Simulation summary

Formula  Symmetry  Case  Method  Remark  Formation energy [eV per atom]
NbVS3Te  P3m1  -  DFT (LDA)  -  -0.96
Cs2Pt3Se4  #69  -  DFT (r2SCAN)  -  -0.84
Co4GaSb12  Im-3  -  DFT (r2SCAN)  -  -0.07
Zn2GeO4  Pmn21  -  DFT (r2SCAN)  -  -1.71
Be15AlC8  F-43m  -  DFT (r2SCAN)  -  -0.16
Ba2Pt3Ge5  #72  -  DFT (r2SCAN)  -  -0.73
Bi2GeS4  R-3m  -  rev-vdW-DF2  -  -0.36
ZrAgGa  P-62m  -  DFT (LDA)  -  -0.30
InSnPS6  R3  -  DFT-PBEsol  -  -0.27
PdTeI2  P-1  -  r2SCAN+rVV10  -  -0.27
1T-TiSSe  P3m1  sheet, 1 layer  DFT (LDA)  doubtful: it includes the strain energy of another functional's geometry  -1.25
Mo9Si7  I-42m  -  DFT (r2SCAN)  -  -0.35